First-principles data

crystal  symmetry  method  result
PbMg2F6  P-31m  r²SCAN+rVV10  unit cell volume 123.7 Å³; number of formula units Z 1; volume per atom 13.74 Å³
KMnPO4 (potassium manganese(II) phosphate)  R-3  r²SCAN+U  volume of the conventional unit cell (hexagonal axes) 614.0 Å³; number of atoms in the cell 42; volume per atom 14.62 Å³
Mg3Hg2Se5  I-4m2  DFT-HSE06  cell volume 552.0 Å³; number of formula units Z 2
LiInS2  P3m1  PET-MAD-S 1.6 (machine-learned potential)  cell volume V 91.45 Å³; number of atoms in the cell 4; volume per atom 22.86 Å³